DFT results

Cd2ZnTeO6 (space group P21/c) by r²SCAN -> conventional cell volume 231.6 Å³, number of formula units Z 2
Ru4Pd2Ni2Si5Ge3 (space group Cm) by GGA-PBEsol -> conventional cell volume (32 atoms) 438.5 Å³
Co2PtNi (space group Pmma) by EAM (force field) -> conventional cell volume 94.32 Å³, number of atoms in the cell 8
rhombohedral Cr₆PdS₈ (space group R3̄) by r²SCAN -> conventional cell volume (hexagonal axes) 806.9 Å³, number of formula units Z 3
LaRhSi3 (space group I4mm) by PW91 -> conventional cell volume 182.2 Å³, number of atoms in the cell 10
orthorhombic Mo₃Ta₂W (space group Amm2) by SevenNet-l3i5 (machine-learned potential) -> conventional cell volume 200.5 Å³, number of atoms in the cell 12, volume per atom 16.71 Å³
orthorhombic CuMn₃Ni₇Pt (space group Pmmm) by HSE (remark: doubtful) -> conventional cell volume 146.6 Å³, number of atoms in the cell 12, volume per atom 12.21 Å³
trigonal Ta₃W₈Zr (space group P3m1) by GGA-PBEsol -> conventional cell volume (12 atoms) 208.0 Å³
tetragonal AcGe₂PdSi (space group I4mm) by GGA-PBEsol -> conventional cell volume 198.9 Å³, number of atoms in the cell 10
GeSnSSe (space group Cm) by GGA-PBEsol -> conventional cell volume 366.3 Å³, number of atoms in the cell 16
tetragonal AgPdSn₄ (space group P4/mmm) by MACE-MPA-0 (machine-learned potential) -> conventional cell volume 150.5 Å³, number of formula units Z 1, volume per atom 25.09 Å³
orthorhombic CrN₅Ti₄ (space group Immm) by SevenNet-0 (machine-learned potential) -> conventional cell volume 191.0 Å³, number of formula units Z 2
BaO (space group P42/mmc) by r²SCAN -> conventional cell volume (Z = 2) 102.0 Å³
antiferroelectric CKN by revPBE0 -> conventional cell volume 147.2 Å³, number of formula units Z 2
rhombohedral Hg₄Se₃Te (space group R3m) by PET-OMat-S (machine-learned potential) -> conventional cell volume (hexagonal axes, 24 atoms) 776.0 Å³
ThSi2-type Si₂Y (space group I4₁/amd) by HSE -> conventional cell volume 229.2 Å³, number of atoms in the cell 12
tetragonal Ca₂LaNSn (space group P4/mmm) by r2SCAN+rVV10 -> conventional cell volume 121.2 Å³, number of formula units Z 1
La5InTe4 (space group I4/m) by r2SCAN+rVV10 -> conventional cell volume 683.8 Å³, number of atoms in the cell 20
MgNiGa4O8 (space group R3m) by r2SCAN+U -> conventional cell volume (hexagonal axes, 42 atoms) 430.1 Å³
CdPb3S3Se (space group R3m) by GGA-PBEsol -> conventional cell volume (hexagonal axes) 593.0 Å³, number of formula units Z 3
CrB-type SiY by MACE-MPA-0 (machine-learned potential) -> conventional cell volume 173.7 Å³, number of atoms in the cell 8
orthorhombic AgGe₂O₁₂Sc₂Sr₂V (space group Ibca) by r²SCAN -> conventional cell volume 2094 Å³, number of formula units Z 8, volume per atom 13.09 Å³
cubic Mg₃OSn (space group Pm3̄m) by B1WC -> conventional cell volume (5 atoms) 80.69 Å³
rhombohedral KLiO₆Ta₂ (space group R32) by SevenNet-l3i5 (machine-learned potential) -> conventional cell volume (hexagonal axes) 372.2 Å³, number of formula units Z 3